Simulation summary

At the PBEsol level, monoclinic Ga2AlAs3 in Cc shows an aggregate compressional wave velocity V_P of 5.119 km/s, a transverse elastic wave velocity in the polycrystal of 2.931 km/s and a Θ_D (elastic) of 342.3 K.